First-principles data

LiHSe [P63/m]
functional: DFT-PBE
unit cell volume (18 atoms): 376.7 Å³

ordered BaSnSe₁.₅Te₁.₅ [P6̄m2, #187]
functional: DFT-PBE
unit cell volume (10 atoms): 333.9 Å³

LaScS₃ [Pnma, #62]
functional: PET-MAD-S 1.6 (machine-learned potential)
unit cell volume (Z = 4): 459.9 Å³

TaRh [P4/mmm, #123]
functional: rMS-RPBEl
unit cell volume: 31.10 Å³
number of atoms in the cell: 2

Ga₅P₂As₂Sb [Cm, #8]
functional: DFT-PBEsol
unit cell volume: 452.4 Å³
number of formula units Z: 2
volume per atom: 22.62 Å³

La3VN5 [I4/mcm]
functional: DFT-r2SCAN
unit cell volume: 541.4 Å³
number of atoms in the cell: 36
volume per atom: 15.04 Å³

VCo₂PtSi₂ [P2₁/m, #11]
functional: DFT-PBE
unit cell volume: 148.0 Å³
number of atoms in the cell: 12
volume per atom: 12.33 Å³

KFe₂As₂ [I4/mmm, #139]
functional: DFT-PBEsol
unit cell volume: 189.1 Å³
number of atoms in the cell: 10

Li4NBr [R-3m]
functional: DFT-r2SCAN
unit cell volume (hexagonal axes, 18 atoms): 242.7 Å³

Zn2P2Se6 [C2/m]
functional: vdW-DF3-opt2
unit cell volume: 457.8 Å³
number of atoms in the cell: 20
volume per atom: 22.89 Å³

Li₂BaGeS₄ [I4̄2m, #121]
functional: r2SCAN+rVV10
unit cell volume (Z = 2): 356.0 Å³
volume per atom: 22.25 Å³

Ni₃Ag₃Sn₂ [Pm, #6]
functional: WC
unit cell volume (8 atoms): 124.9 Å³

CsRbPb2F6 [Pm]
functional: PET-MAD-S 1.6 (machine-learned potential)
unit cell volume (10 atoms): 237.3 Å³

Ga₄As₂PBi [P4̄2m, #111]
functional: SG4
unit cell volume: 191.1 Å³
number of formula units Z: 1

germanium dioxide (GeO₂) [I4̄m2, #119]
functional: r2SCAN+D3(BJ)
unit cell volume: 402.3 Å³
number of formula units Z: 8

LiAlPF [P6₃mc, #186]
functional: DFT-PBEsol
unit cell volume (Z = 2): 106.4 Å³
volume per atom: 13.30 Å³